Simulation summary

hexagonal CdYCu (P-62m, no. 189) / OFR2 / unit cell volume (9 atoms): 181.6 Å³
tetragonal Ga<sub>4</sub>BiSb<sub>3</sub> (I4mm, no. 107) / r²SCAN+D3(BJ) (remark: doubtful: it relaxed to a cell whose proportions differ from the given one's by over 8%) / unit cell volume: 419.4 Å³ / number of atoms in the cell: 16